First-principles data

formula  symmetry  case  method  remark  result
Y₆Mn₃Ni₇Ga₂  #12  -  DFT-r2SCAN  -  D_calc 6.88 g/cm^3; energy relative to the most stable decomposition products 91 meV atom⁻¹; E_coh 4.38 eV per atom; density of states at the Fermi energy 0.68 per eV per atom
CsAg₂MnCl₆  #2  -  r2SCAN+U+rVV10  -  d_NN(Mn–Cl) 2.50 Å; d_NN(Ag–Cl) 2.55 Å; d_NN(Cs–Cl) 3.44 Å
BaTmFe₄O₇  #4  -  DFT-HSE06  -  electronic dielectric constant 4.40; index of refraction (n) 2.10; optical birefringence 0.048; below-bandgap Fresnel reflectance 0.126; electronic polarisability 22.6 Å³ per formula unit
C8H24As6BiN2RbS12  R-3  -  r2SCAN+rVV10  -  average self-force constant of Rb 23 N/m; average self-force constant of Bi 104 N/m; average self-force constant of C 862 N/m; average self-force constant of As 180 N/m; average self-force constant of N 811 N/m; average self-force constant of H 231 N/m
Zr₂Co₃Zn  #166  -  DFT-r2SCAN  -  log-log slope of magnetic moment versus volume 1.56; inverse volume compressibility 134 GPa
YMn₂C₂  #70  -  DFT-r2SCAN  -  volume 11.9 Å^3/atom
ordered In₀.₂Ga₀.₈I  #71  -  r2SCAN+SOC  -  spin splitting of the valence band 0.00 meV; valence-band spin-splitting constant 0.00 eV Å; SOC-induced conduction-band spin splitting 0.00 meV; linear spin-splitting coefficient of the conduction band 0.00 eV Å
P-6m2 MoC(10-10) on Fm-3m PbS(100)  -  -  r2SCAN+rVV10 with HSE06 band edges  this method failed a lab check: a barrier's change between two metals on one substrate  p-type Schottky barrier 0.17 eV
tetrarooseveltite (BiAsO₄)  -  -  DFT-PBEsol  -  frequency of the lowest Γ-point optical mode (negative values denote imaginary frequencies) 81.14 1/cm
CdMoTeO₆  #113  cadmium antisite on the tellurium site (Cd_Te), at the chemical potential limit most favorable to the defect  r2SCAN+rVV10 with HSE06 band edges  -  midgap formation energy 2.88 eV
CeY₂PuSe₄  #10  -  DFT-r2SCAN  -  d_NN(Y–Se) 2.87 Å; d_NN(Pu–Se) 2.98 Å; d_NN(Ce–Se) 3.00 Å
LaInSn2Br8  P2/m  -  r2SCAN+rVV10  -  hole mass along the b-axis 0.52 m0; hole effective mass m_h* at 3° to the [101] axis 0.77 m0; hole effective mass m_h* at 6° to the [10−1] axis 3.1 m0
CsIn₂Sn₂Cl₇  #44  -  r2SCAN+rVV10 shifted to the HSE06 gap  -  refractive index n (λ → ∞) 2.18; electronic dielectric constant 4.74; index of refraction at 589 nm 2.45; long-wavelength Δn 0.041; double refraction for 589 nm light 0.057; lowest photon energy with direct absorption coefficient α_dir ≥ 1 μm⁻¹ 2.26 eV
AgNiSbS₃  #19  silver antisite on the nickel site (Ag_Ni), at the chemical potential limit most favorable to the defect  r2SCAN with HSE06 band edges  -  formation energy (charge -1, Fermi level at VBM) 1.49 eV
H₅IO₆  #14  -  r2SCAN+rVV10  -  bulk elastic modulus 27 GPa
Ba4AgAuO6  Cmcm  -  r2SCAN shifted to the HSE06 gap  -  refractive index n_a at 589 nm 2.33; b-axis refractive index at 589 nm 2.36; real part of the refractive index for E ∥ c at 589 nm 2.28
KTaTe₃  #62  -  DFT-r2SCAN  -  total magnetic moment per atom 0.00 μB per atom
Ca₂B₆O₁₁  #14  silicon substitutional on boron (Si_B), Wyckoff site 4e at 0.01, 0.25, 0.99, growth conditions giving the lowest defect formation energy  r2SCAN with HSE06 band edges  -  formation energy (charge +1, Fermi level at VBM) -2.98 eV; formation energy (charge 0, Fermi level at VBM) 2.73 eV; formation energy (charge -1, Fermi level at VBM) 7.35 eV
film of NbN(10-11) [P-6m2] on NiSi₂(111) [Fm-3m]  -  -  r2SCAN+rVV10  -  ideal work of separation (W_sep) 3.00 J m⁻²; closest atomic contact across the interface 2.52 Å; work function difference (NbN minus NiSi₂) -0.899 eV
Ca₂Pd₆Sn  #164  -  DFT-r2SCAN  -  density of states at the Fermi level 0.32 per eV per atom
La₂YScTe₄  #10  -  r2SCAN+rVV10  -  spectral extent of optical hyperbolicity 0.00 eV; mean ε2 over 800–2500 nm (interband only, no Drude term) 4.9
ordered AgSn₀.₅Ge₀.₅S₂  #40  -  DFT-r2SCAN  -  avg. Bader vol. (Ag) 21.2 Å3; avg. Bader vol. (Sn) 24.7 Å3; avg. Bader vol. (Ge) 12.6 Å3; avg. Bader vol. (S) 26.0 Å3
Mg7SiN6  Ibam  -  DFT-r2SCAN  -  D_calc 2.96 g/cm^3; energy relative to the most stable decomposition products 83 meV atom⁻¹; E_coh 4.21 eV per atom
ordered Hf₀.₅Zr₀.₅O₂  #7  yttrium–magnesium complex (Y_Hf–Mg_Hf), ordered arrangement of the alloy atoms  PBE0  the host may rearrange around Mg_Hf–Y_Hf(+1); Mg_Hf–Y_Hf can rearrange into a lower defect  charge-state transition level (0/1+) referenced to the VBM 1.03 eV